Calculated properties

Within DFT-r2SCAN, Ta<sub>2</sub>UN<sub>2</sub> [R-3m] is found to have a net moment of 2.11 μB/formula unit.
Within r2SCAN+U, ZnVSiO4 [Imma] is found to have a net moment of 0.00 μB/formula unit.
Al<sub>2</sub>InSb<sub>3</sub> [Cmc2<sub>1</sub>] was studied in r2SCAN+rVV10, where its net moment equals 0.00 μB/formula unit.
Within DFT-PBE, TaFeCaPbO<sub>6</sub> [F-43m] (remark: doubtful; another spin order may be lower) is found to have a net moment of 1.0 μB/formula unit.
Within DFT-r2SCAN, 1T-ZrTe2 [P-3m1] is found to have a net moment of 0.00 μB/formula unit.
Within DFT-HSE06, Bi<sub>2</sub>SiO<sub>5</sub> [C2/c] is found to have a net moment of 0.00 μB/formula unit.
GaCdHgAgS<sub>4</sub> [Pc] was studied in DFT-r2SCAN, where its net moment equals 0.00 μB/formula unit.
ZnN<sub>2</sub>O<sub>6</sub> [I-42d] was studied in r2SCAN+U+rVV10, where its net moment equals 0.00 μB/formula unit.
ABW-type FeCsSiO<sub>4</sub> was studied in r2SCAN+U, where its net moment equals 0.00 μB/formula unit.
Within r2SCAN+rVV10, Hg<sub>2</sub>AuRh<sub>3</sub>Y<sub>2</sub> [Pmmm] is found to have a net moment of 0.00 μB/formula unit.
AsBr5Cl4 [I-4, tetragonal] was studied in rev-vdW-DF2, where its net moment equals 0.00 μB/formula unit.
NiCu<sub>3</sub>RuCoW<sub>2</sub> [C2/m] was studied in DFT-PBEsol (remark: another spin order may be lower), where its net moment equals 0.72 μB/formula unit.